With r2SCAN, we obtain for Mo₂Mn₄Ga₃C₃ (C2/c) a ρλ along the worst axis of 29.5 ×10⁻¹⁶ Ω m² and a transport spin polarisation of -31 %.
With r2SCAN, we obtain for ZrFeNi (Imma) a ρλ along the worst axis of 26.0 ×10⁻¹⁶ Ω m².
Calculations on Gd₂Cu₂Tl (Cmmm) with r2SCAN yield a ρλ along the worst axis of 19.4 ×10⁻¹⁶ Ω m² and a transport spin polarisation of -10 %.
With r2SCAN, we obtain for CuAgAl₂ (P4/mmm) a ρλ along the worst axis of 8.99 ×10⁻¹⁶ Ω m².
With r2SCAN, we obtain for SrPtGa₂Ge (Imm2) a ρλ along the worst axis of 20.2 ×10⁻¹⁶ Ω m².
With r2SCAN, we obtain for La2PdGa10 (I4/mmm) a ρλ along the worst axis of 48.9 ×10⁻¹⁶ Ω m².
With r2SCAN, we obtain for Mg₄Pd₅Sb₄ (R3m) a ρλ along the worst axis of 28.2 ×10⁻¹⁶ Ω m².
Calculations on RuRh5B4 (C2/m) with r2SCAN yield a ρλ along the worst axis of 15.4 ×10⁻¹⁶ Ω m².